Crystal & Symmetry & Theory & Bulk modulus [GPa] \\
\hline
La3 Mg1 Zn2 & No. 123 & r²SCAN & 43 \\
F1 O2 V1 & No. 9 & r²SCAN & 31 \\
Tm1 Zr5 & No. 189 & r²SCAN & 85 \\
Ag1 Ca6 Zn1 & No. 139 & r²SCAN & 24 \\
Ca2 O11 Pb3 Si3 & No. 174 & r²SCAN & 48 \\
La5MgIn4 & P4/mmm & r²SCAN & 46 \\
Cu1 In1 Sr1 & No. 62 & r²SCAN & 45 \\
Be1 H6 K2 Si1 & No. 156 & r²SCAN & 11 \\